Ga4TeS3 in P3m1, -2.25% biaxial strain in the (0001) plane | r2SCAN+D3(BJ) (remark: doubtful) | length of lattice vector c: 16.06 angstrom | (0001) out-of-plane strain: 1.178 %
L10 NiFe in P4/mmm, +3% uniaxial strain along [100] | r2SCAN | length of lattice vector c: 3.474 angstrom | mass density: 8.407 g cm⁻³ | average nearest-neighbor distance: 2.505 angstrom | minimum first-shell distance around Fe: 2.505 angstrom | longest Fe bond length in the first coordination shell: 2.592 angstrom; vs measured: unstrained NiFe (tetrataenite, P4/mmm): density = 8.275 g/cm³ (calculated from cell); unstrained NiFe (tetrataenite, tetraauricupride type, P4/mmm): a = 2.533, c = 3.582 Å (primitive tetragonal cell, Z=1)
rhombohedral AgH3N3C3O3Cl in #160 | r2SCAN (remark: doubtful: two programs disagree under PBEsol) | length of lattice vector c: 10.30 angstrom
AgAl4 in R-3m, -2.4% uniaxial strain along [1-100] | r2SCAN | length of lattice vector c: 34.35 angstrom | mass density: 4.469 g cm⁻³ | average nearest-neighbor distance: 2.806 angstrom | minimum first-shell distance around Ag: 2.807 angstrom | longest Ag bond length in the first coordination shell: 2.893 angstrom | mean transverse normal strain: 0.802 %
monoclinic As2Se5 in #12 | rev-vdW-DF2 (remark: doubtful) | length of lattice vector c: 8.183 angstrom
tetragonal Ba2CaCu2Tl2O8 in #139, +1.6% uniaxial strain along [100] | r2SCAN | length of lattice vector c: 29.88 angstrom | mass density: 7.277 g cm⁻³ | average nearest-neighbor distance: 2.106 angstrom | minimum first-shell distance around Cu: 1.913 angstrom | longest Cu bond length in the first coordination shell: 1.954 angstrom | mean transverse normal strain: -0.470 %; vs measured: unstrained Ba2CaCu2Tl2O8 (2212, I4/mmm): density = 7.46 g/cm³ (theoretical density of ideal crystal); unstrained Ba2CaCu2Tl2O8 (I4/mmm): c = 29.3 Å
famatinite Cu3SbS4 in I-42m, +1% uniaxial strain along [100] | r2SCAN | length of lattice vector c: 10.70 angstrom | mass density: 4.713 g cm⁻³ | average nearest-neighbor distance: 2.308 angstrom | minimum first-shell distance around Cu: 2.288 angstrom | longest Cu bond length in the first coordination shell: 2.299 angstrom | mean transverse normal strain: -0.394 %; vs measured: unstrained Cu3SbS4 (famatinite, I-42m): density = 4.69 g/cm³ (299 K, X-ray cell volume); unstrained Cu3SbS4 (famatinite, tetragonal, I-42m): a = 5.384, c = 10.77 Å